ordered InAs0.75Sb0.25 (Pmm2) was studied in LDA, where its conventional cell volume equals 234.5 Å³ and its number of atoms in the cell equals 8.

Within PET-OMat-S (machine-learned potential), Al3InSb3As (R3m) is found to have a unit cell volume (hexagonal axes) of 718.6 Å³ and a number of formula units Z of 3.

Ga4SnTe7 (Pc) was studied in MACE-MPA-0+D3(BJ) (machine-learned potential), where its conventional cell volume (24 atoms) equals 795.7 Å³.

SnNi3 (Pmmn) was studied in r²SCAN, where its volume of the unit cell equals 100.5 Å³ and its number of formula units Z equals 2.

Within r2SCAN+rVV10, AlLi5S4 (P21/m) is found to have a volume of the unit cell (20 atoms) of 328.0 Å³.

AgInSn (P3m1) was studied in PBEsol, where its unit cell volume (3 atoms) equals 68.11 Å³.

CdCN2 (R-3m) was studied in PET-MAD-S 1.6 (machine-learned potential), where its cell volume (hexagonal axes, Z = 3) equals 158.2 Å³ and its volume per atom equals 13.19 Å³.

NiSr2 (C2/m) was studied in r²SCAN, where its cell volume equals 451.7 Å³, its number of formula units Z equals 4 and its volume per atom equals 37.64 Å³.

Within PBEsol, Mg2TaN3 (Cmc21) is found to have a unit cell volume of 314.9 Å³, a number of atoms in the cell of 24 and a volume per atom of 13.12 Å³.

Within PBEsol, Cu3PS3 (R3c) is found to have a cell volume (hexagonal axes, 42 atoms) of 703.2 Å³.

Co4Cu3O12 (Im-3) was studied in r2SCAN+U, where its unit cell volume (Z = 2) equals 343.9 Å³ and its volume per atom equals 9.050 Å³.

Within r2SCAN+D4, Cd4Zn4S4Se3Te (Pm) is found to have a unit cell volume of 389.7 Å³ and a number of formula units Z of 1.

Within r²SCAN, Fe2Mg2Ba4O11 (Amm2) is found to have a unit cell volume (Z = 2) of 505.0 Å³ and a volume per atom of 13.29 Å³.

Within r²SCAN, Ga2GeO4 (Ama2) is found to have a unit cell volume of 411.6 Å³, a number of formula units Z of 4 and a volume per atom of 14.70 Å³.

Within PBE+D3(BJ), CuAu-I-type Ga2AsSb is found to have a cell volume of 103.7 Å³ and a number of formula units Z of 1.

Within SevenNet-l3i5 (machine-learned potential), Cu2MgGeTe4 (Amm2) is found to have a cell volume V (Z = 2) of 474.7 Å³ and a volume per atom of 29.67 Å³.